First-principles data

[hybrid DFT (HSE06)] monoclinic Ti3Se4 in C2/m: smallest eigenvalue of the electron effective-mass tensor = 0.35 m_0, density-of-states mass of conduction electrons = 2.0 m_0, 300 K effective density of conduction-band states NC = 7.2e+19 cm⁻³, hole effective mass = 0.86 m_0, smallest principal hole effective mass = 0.50 m_0, maximum hole effective mass over all directions = 24 m_0